Simulation summary

LAK gives NiCu2 (Fm-3m) a unit cell volume of 169.7 Å³ and a number of formula units Z of 4.
DFT (PBEsol) gives trigonal Ni₂AuInSb (P3m1) a unit cell volume (Z = 1) of 83.53 Å³.
HSE12 gives rhombohedral HfNbCN (R3m) a unit cell volume (hexagonal axes) of 136.2 Å³ and a number of atoms in the cell of 12.
r2SCAN+D3(BJ)-ATM gives monoclinic C₂H₃N (P2₁/c) a conventional cell volume (24 atoms) of 235.3 Å³.